{"compound": "cubic InPdLi2", "space_group": "F-43m, No. 216", "method": "r2SCAN", "nearest neighbours (Li–In) [Å]": 2.75, "nearest neighbours (Li–Li) [Å]": 2.75, "nearest neighbours (Li–Pd) [Å]": 2.75}
{"compound": "hexagonal Bi2Ca3Li3Sb", "space_group": "P-62m, No. 189", "method": "r2SCAN+rVV10", "nearest neighbours (Li–Sb) [Å]": 2.91, "nearest neighbours (Li–Bi) [Å]": 3.00, "nearest neighbours (Ca–Sb) [Å]": 3.21}
{"compound": "trigonal Ta2LaBa3O9", "space_group": "P-3m1, No. 164", "method": "r2SCAN", "nearest neighbours (Ta–O) [Å]": 1.95, "nearest neighbours (La–O) [Å]": 2.36, "nearest neighbours (Ba–O) [Å]": 2.92}
{"compound": "tetragonal AlPt4Zr2Si3", "space_group": "P-4m2, No. 115", "method": "r2SCAN", "nearest neighbours (Pt–Si) [Å]": 2.31, "nearest neighbours (Pt–Al) [Å]": 2.48, "nearest neighbours (Zr–Si) [Å]": 2.90}
{"compound": "GdZrAu2Ga2", "space_group": "P-6m2", "method": "r2SCAN", "nearest neighbours (Au–Ga) [Å]": 2.58, "nearest neighbours (Zr–Ga) [Å]": 2.94, "nearest neighbours (Gd–Au) [Å]": 3.17}
{"compound": "triclinic C38H30CuN4O4", "space_group": "P-1, No. 2", "method": "r2SCAN+rVV10", "nearest neighbours (H–O) [Å]": 0.98, "nearest neighbours (H–C) [Å]": 1.08, "nearest neighbours (N–C) [Å]": 1.29, "nearest neighbours (C–O) [Å]": 1.30, "nearest neighbours (C–C) [Å]": 1.36, "nearest neighbours (Cu–O) [Å]": 1.90}
{"compound": "tetragonal Zn4IrNi5", "space_group": "P4/mmm, No. 123", "method": "r2SCAN", "nearest neighbours (Ni–Zn) [Å]": 2.49, "nearest neighbours (Ni–Ir) [Å]": 2.58}
{"compound": "X1-thulium oxyorthosilicate", "method": "r2SCAN", "nearest neighbours (Si–O) [Å]": 1.60, "nearest neighbours (Tm–O) [Å]": 2.18}
{"compound": "Y3PtSn2", "space_group": "Pnma", "method": "r2SCAN", "nearest neighbours (Pt–Sn) [Å]": 2.77, "nearest neighbours (Y–Pt) [Å]": 2.94}
{"compound": "triclinic Au2La13", "space_group": "P-1, No. 2", "method": "r2SCAN", "nearest neighbours (La–Au) [Å]": 3.10, "nearest neighbours (La–La) [Å]": 3.39}
{"compound": "tetragonal Ga3Ho5", "space_group": "P4/ncc, No. 130", "method": "r2SCAN", "nearest neighbours (Ga–Ga) [Å]": 2.61, "nearest neighbours (Ho–Ga) [Å]": 2.99}
{"compound": "orthorhombic Au2Sc5Si2", "space_group": "Cmce, No. 64", "method": "r2SCAN", "nearest neighbours (Si–Si) [Å]": 2.44, "nearest neighbours (Sc–Si) [Å]": 2.77, "nearest neighbours (Sc–Au) [Å]": 2.79}
{"compound": "trigonal ordered Sr0.5Ca0.5NiP", "space_group": "P-3m1, No. 164", "method": "r2SCAN", "nearest neighbours (Ni–P) [Å]": 2.23, "nearest neighbours (Ca–P) [Å]": 3.05, "nearest neighbours (Sr–Ni) [Å]": 3.18}
{"compound": "monoclinic BiLiGe2O6", "space_group": "C2/c, No. 15", "method": "r2SCAN", "nearest neighbours (Ge–O) [Å]": 1.73, "nearest neighbours (Li–O) [Å]": 1.95, "nearest neighbours (Bi–O) [Å]": 2.20}
{"compound": "Hf2MnFe3", "space_group": "P63/mmc", "method": "r2SCAN", "nearest neighbours (Fe–Fe) [Å]": 2.46, "nearest neighbours (Mn–Fe) [Å]": 2.52, "nearest neighbours (Hf–Mn) [Å]": 2.91}
{"compound": "Ni7Ge4", "space_group": "P-6m2", "method": "r2SCAN", "nearest neighbours (Ni–Ge) [Å]": 2.27, "nearest neighbours (Ni–Ni) [Å]": 2.40}
{"compound": "RbAlF4", "space_group": "P4/mbm", "method": "r2SCAN", "nearest neighbours (Al–F) [Å]": 1.76, "nearest neighbours (Rb–F) [Å]": 2.91}
{"compound": "tetragonal In6AuBa", "space_group": "P4/mmm, No. 123", "method": "r2SCAN", "nearest neighbours (In–In) [Å]": 2.79, "nearest neighbours (Au–In) [Å]": 2.90, "nearest neighbours (Ba–In) [Å]": 3.77}
{"compound": "orthorhombic CuIrTi2", "space_group": "Cmcm, No. 63", "method": "r2SCAN", "nearest neighbours (Ti–Cu) [Å]": 2.61, "nearest neighbours (Ti–Ir) [Å]": 2.62}
{"compound": "Ca12Ni6Ga", "space_group": "Im-3", "method": "r2SCAN", "nearest neighbours (Ni–Ni) [Å]": 2.24, "nearest neighbours (Ca–Ni) [Å]": 2.84, "nearest neighbours (Ca–Ga) [Å]": 3.57}